Computed values

r2SCAN+rVV10 predicts that C$_{2}$H$_{5}$N$_{4}$Cl in P2$_{1}$ has a ratio of bulk modulus to shear modulus of 2.32, a longitudinal elastic wave velocity (v$_{l}$) of 3.96 km s⁻¹, a speed of sound (transverse waves) of 2.07 km s⁻¹, a v$_{m}$ of 2.32 km s⁻¹, a Debye temperature of 312 K and a glass limit of κ$_{lat}$ of 0.92 W m-1 K-1. r2SCAN gives a (001) slab of Mg$_{2}$Rh$_{3}$Zn in Cmmm (a half layer of Rh termination above Mg$_{2}$Zn) a directionally averaged tensile surface stress of 0.3 N/m. Boltzmann equation in the hybrid HSE06, with Zn's mass set to 24.3 predicts that Mg$_{2}$O$_{3}$Zn in Immm (temperature: 300, mass of: Zn, mass: 24.3) has a coherence fraction κ$_{C}$/κ$_{L}$ at room temperature (HSE06 phonon BTE, one element's mass changed) of 3.07 %, a four-phonon scattering fraction for heat-carrying phonons at room temperature (BTE, HSE06, one element's mass changed) of 10.6 %, a κ$_{L}$-weighted median phonon MFP at room temperature (HSE06 BTE, one element's atomic mass modified) of 41.6 nm, an a-axis phonon thermal conductivity κ$_{ph}$ at room temperature from HSE06 Boltzmann transport with one element's mass artificially changed of 31.35 W m-1 K-1, a κ$_{ph}$,b (300 K, HSE06 BTE, modified mass for one atomic species) of 26.77 W m-1 K-1 and a lattice thermal conductivity along the c axis at room temperature (BTE, HSE06) with the atomic mass of one element altered of 28.29 W m-1 K-1. r2SCAN+U gives CuFeO$_{5}$P in Pnma (temp. 600 K) a median free path of the heat carriers of 15 nm, a thermal-conductivity-weighted median phonon group velocity of 3.2 km s⁻¹ and a median lifetime of the phonons responsible for heat conduction of 4.4 ps.